Computed values

We ran r2SCAN with independent particles and HSE06's gap, at long wavelengths on Bi1 K1 O2 (space group C2/c) (gap: HSE06, wavelength: 589, thickness: 500) and found that its index of refraction n(λ → ∞) at the independent-particle level is 1.99 and its Δn(ω→0) in the IPA is 0.166.